Computed values

## P213 CoSi(110) on Pnma MoO3(100)
r²SCAN+rVV10 results
remark: this method failed a lab check: work of separation
ideal work of separation: 1.27 J m-2

## Cmce BaB2Se6(001) on P21/c Pb2O3(100)
r²SCAN+rVV10 results
ideal work of separation: 0.29 J m-2
shortest nearest-neighbor distance across the interface: 3.22 angstrom
interface dipole Δ: 0.00 eV

## P6<sub>3</sub>/mmc Zn (0001)/P4<sub>2</sub>/mnm TaO<sub>2</sub> (100) stack
r²SCAN+rVV10 results
ideal work of separation: 0.391 J m-2
shortest nearest-neighbor distance across the interface: 1.96 angstrom
Φ(Zn) − Φ(TaO<sub>2</sub>): -0.0827 eV

## I-42d ZnSnP<sub>2</sub> (101)/I-42d ZnGeP<sub>2</sub> (101) stack
r²SCAN+rVV10 results
work of separation W<sub>sep</sub>: 2.11 J m-2
distance between the closest film and substrate atoms: 2.32 angstrom

## Fm-3m YSb(100) on Pnnm In4Se3(010)
r²SCAN+rVV10 results
remark: this method failed a lab check: work of separation
ideal work of separation: 0.321 J m-2

## P-4m2 Ga<sub>2</sub>AsP (112) [zincblende (110)]/I-42d CuInS<sub>2</sub> (110) stack, fit 2
r²SCAN+rVV10 results
ideal work of separation: 1.55 J m-2
shortest nearest-neighbor distance across the interface: 2.24 angstrom
interface dipole Δ: -0.0690 eV

## P-3m1 Hf2N2S(01-11) on Cmce Ba2PdF6(111)
r²SCAN+rVV10 results
ideal work of separation: 0.61 J m-2
shortest nearest-neighbor distance across the interface: 2.01 angstrom
interface dipole Δ: 1.64 eV

## R-3m Bi<sub>2</sub>Te<sub>3</sub> (0001)/F-43m AlSb (111)B stack
r²SCAN+rVV10 results
ideal work of separation: 0.34 J m-2
shortest nearest-neighbor distance across the interface: 2.70 angstrom

## P6/mmm MgB2(10-11) on Fm-3m Co(110)
r²SCAN+rVV10 results
ideal work of separation: 3.32 J m-2
shortest nearest-neighbor distance across the interface: 1.93 angstrom
Φ(MgB<sub>2</sub>) − Φ(Co): -1.00 eV

## C2/c LuNbO<sub>4</sub> (010)/R-3m BaNiF<sub>6</sub> (10-10) stack
r²SCAN+rVV10 results
ideal work of separation: 0.572 J m-2
shortest nearest-neighbor distance across the interface: 2.35 angstrom
interface dipole Δ: 0.527 eV

## Fd-3m La2Hf2O7(110) on I4/mmm Ba2ZrS4(110)
r²SCAN+rVV10 results
ideal work of separation: 0.87 J m-2
shortest nearest-neighbor distance across the interface: 1.96 angstrom
interface dipole Δ: -0.91 eV

## Pmmn TaNi<sub>3</sub> (010)/Fm-3m Li<sub>2</sub>S (111) stack
r²SCAN+rVV10 results
remark: this method failed a lab check: work of separation
ideal work of separation: 1.31 J m-2

## Im-3m Fe(110) on F-43m CdS(110)
r²SCAN+rVV10 results
remark: this method failed a lab check: work of separation
ideal work of separation: 2.02 J m-2

## Cmc2<sub>1</sub> MoP<sub>2</sub> (010)/I4<sub>1</sub>/amd GdVO<sub>4</sub> (110) stack
r²SCAN+rVV10 results
remark: this method failed a lab check: work of separation
ideal work of separation: 0.805 J m-2

## R-3 MgPSe3(0001) on Fm-3m CaF2(111)
r²SCAN+rVV10 results
ideal work of separation: 0.312 J m-2
shortest nearest-neighbor distance across the interface: 3.10 angstrom
interface dipole Δ: -0.110 eV

## Fm-3m NaCl(100) on Cmcm InVO4(011)
r²SCAN+rVV10 results
ideal work of separation: 0.534 J m-2
shortest nearest-neighbor distance across the interface: 2.22 angstrom
interface dipole Δ: -1.37 eV

## Pnma ThS2(011) on R-3c Ba3W2O9(01-12)
r²SCAN+rVV10 results
ideal work of separation: 0.81 J m-2
shortest nearest-neighbor distance across the interface: 2.38 angstrom
interface dipole Δ: 1.49 eV

## Fm-3m Ac(110) on I-42d ZnSiAs2(110)
r²SCAN+rVV10 results
remark: this method failed a lab check: work of separation
ideal work of separation: 1.90 J m-2

## I-42d AgGaSe<sub>2</sub> (101)/F-43m TiNiSn (110) stack
r²SCAN+rVV10 results
ideal work of separation: 1.69 J m-2
shortest nearest-neighbor distance across the interface: 2.37 angstrom
interface dipole Δ: 0.0979 eV

## P212121 Ag2GeO3(011) on Pnma SnSe(100)
r²SCAN+rVV10 results
ideal work of separation: 1.05 J m-2
shortest nearest-neighbor distance across the interface: 2.17 angstrom
interface dipole Δ: 0.28 eV

## Pnma Ni2Si(100) on R-3m NaInS2(10-11)
r²SCAN+rVV10 results
remark: this method failed a lab check: work of separation
ideal work of separation: 1.43 J m-2

## P63/mmc Zr(0001) on Fm-3m BaO(100)
r²SCAN+rVV10 results
remark: this method failed a lab check: work of separation
ideal work of separation: 1.35 J m-2

## P6<sub>3</sub>/mmc Ti<sub>2</sub>AlN (0001)/I-42m NiSi<sub>3</sub>P<sub>4</sub> (102) stack
r²SCAN+rVV10 results
remark: this method failed a lab check: work of separation
ideal work of separation: 3.74 J m-2

## Pm-3m MgPd(100) on I41/amd YSi2(001)
r²SCAN+rVV10 results
ideal work of separation: 3.51 J m-2
shortest nearest-neighbor distance across the interface: 2.32 angstrom
Φ(MgPd) − Φ(YSi<sub>2</sub>): 0.0258 eV

## I-42d MgGeP<sub>2</sub> (110)/P-4m2 Si<sub>3</sub>Ge (112) [diamond structure (110)] stack
r²SCAN+rVV10 results
work of separation W<sub>sep</sub>: 2.42 J m-2
distance between the closest film and substrate atoms: 2.24 angstrom
interface dipole Δ: -0.51 eV

## Cc Cu<sub>2</sub>GeSe<sub>3</sub> (010)/F-43m CdTe (110) stack
r²SCAN+rVV10 results
ideal work of separation: 0.365 J m-2
shortest nearest-neighbor distance across the interface: 2.56 angstrom
interface dipole Δ: 0.283 eV

## Fm-3m Yb (111)/R-3m Bi<sub>2</sub>Te<sub>2</sub>Se (0001) stack
r²SCAN+rVV10 results
remark: this method failed a lab check: work of separation
ideal work of separation: 1.23 J m-2

## Pnma GeS(100) on Fm-3m LiF(100)
r²SCAN+rVV10 results
ideal work of separation: 0.300 J m-2
shortest nearest-neighbor distance across the interface: 2.97 angstrom
interface dipole Δ: 0.205 eV

## P6<sub>3</sub>mc BeO (10-10)/Cmme Pb<sub>2</sub>OClF (001) stack
r²SCAN+rVV10 results
ideal work of separation: 0.789 J m-2
shortest nearest-neighbor distance across the interface: 1.60 angstrom
interface dipole Δ: 0.430 eV

## Im-3m Mo (110)/P4<sub>2</sub>/mnm ZnF<sub>2</sub> (100) stack, fit 3
r²SCAN+rVV10 results
remark: this method failed a lab check: work of separation
ideal work of separation: 1.77 J m-2

## I4/mmm SrGa<sub>4</sub> (101)/R-3c AlF<sub>3</sub> (11-20) stack
r²SCAN+rVV10 results
remark: this method failed a lab check: work of separation
ideal work of separation: 0.68 J m-2

## N-terminated δ-MoN-type MoN (11−20)–CuZn (110) interface
r²SCAN+rVV10 results
ideal work of separation: 1.12 J m-2
adhesion energy W<sub>ad</sub> (capped at twice the metal's surface energy): 1.12 J m-2
contact angle θ: 108 deg
interfacial spacing d: 1.09 angstrom